Within r²SCAN, Sc2SiO5 (space group I41/amd, no. 141) is found to have a bandgap (r2SCAN, SOC not included) of 3.23 eV.

MgRb2HF3 (space group Immm, no. 71) was studied in r²SCAN, where its bandgap (r2SCAN, SOC not included) equals 5.25 eV.

Within r²SCAN, Y2GeCl2 (space group R-3m, no. 166) is found to have a bandgap (r2SCAN, SOC not included) of 0.30 eV.

NaBaP3O9·3H2O (space group P-1, no. 2) was studied in r²SCAN, where its bandgap (r2SCAN, SOC not included) equals 6.06 eV.

ZnLiCsS2 (space group I-4m2, no. 119) was studied in r²SCAN, where its bandgap (r2SCAN, SOC not included) equals 3.18 eV.

Within r²SCAN, SrN3F (space group P21/m, no. 11) is found to have a bandgap (r2SCAN, SOC not included) of 4.83 eV.

Within r²SCAN, double perovskite NbCoSr2O6 (space group Fm-3m, no. 225) is found to have a bandgap (r2SCAN, SOC not included) of 1.55 eV.

Within r²SCAN, BiCa4SbS (space group Cmcm, no. 63) is found to have a bandgap (r2SCAN, SOC not included) of 1.12 eV.